Sc2Cu2Ga3 in Cmcm was studied in r²SCAN, where its orbital-resolved DOS at E_F for Sc 3d (eV⁻¹ per Sc atom) equals 0.82, its orbital-resolved DOS at E_F for Cu 3d (eV⁻¹ per Cu atom) equals 0.16, its orbital-resolved DOS at E_F for Ga 4s (eV⁻¹ per Ga atom) equals 0.029 and its orbital-resolved DOS at E_F for Ga 4p (eV⁻¹ per Ga atom) equals 0.42.